Computed values

## GaAl4As5 in I-4m2, +2% uniaxial strain along [110]
PET-OMAD-S (machine-learned potential) results
volume: 23.0 Å³/atom

## Sn2SiF8 in C2/m, holes
r²SCAN + SOC results
thermoelectric power at 900 K and a carrier density of 1e+18 cm⁻³: 803 μV K⁻¹
thermoelectric power at 900 K and a carrier density of 1e+19 cm⁻³: 605 μV K⁻¹
thermoelectric power at 900 K and a carrier density of 1e+20 cm⁻³: 406 μV K⁻¹
thermoelectric power at 900 K and a carrier density of 1e+21 cm⁻³: 204 μV K⁻¹

## La3CuAu3 in Imm2, No. 44
r2SCAN results
interband part of Im ε(ω) at a photon energy of 3 eV: 7.4
interband part of Im ε(ω) at a photon energy of 5 eV: 6.6

## Na4TlCe3S8 in R-3m, No. 166
r2SCAN results
occupation n_6s per Tl atom: 1.5
E_F-referenced center of mass of the occupied Tl 6s partial DOS: -5.25 eV
occupation n_6p per Tl atom: 1.3
occupation n_5d per Ce atom: 1.8